InGeTe₃ [No. 162] by DFT-r2SCAN → volume of the conventional unit cell 335.5 Å³, number of formula units Z 2, volume per atom 33.55 Å³
HfNb₃Pt₄Si₄ [No. 6] by DFT-r2SCAN → volume of the conventional unit cell (Z = 1) 184.4 Å³